{"formula": "InAlAu2Ti2", "sg": "Amm2", "xc": "hybrid DFT (HSE06)", "unit cell volume [Å³]": 208.2, "number of atoms in the cell": 12}